| Compound | Space group | Case | Functional | Hole mass in HSE06, in the lightest direction [mₑ] | Hole mass in HSE06, in the heaviest direction [mₑ] | Assured density-of-states mass of the holes in HSE06 [mₑ] | Complexity factor of the holes in HSE06 | Assured complexity factor of the holes in HSE06 | Least vertical distance from the holes' band to the next, near its edge, in HSE06 [eV] |
|---|---|---|---|---|---|---|---|---|---|
| monoclinic InAlS2 | #15 | carriers: holes | HSE06 | 0.59 | 3.84 | 1.76 | 1.7 | 1.7 | 0.22 |